AM05 gives Ti2Cu3 (space group P4/nmm) a total magnetic moment of 0.29 μB/formula unit.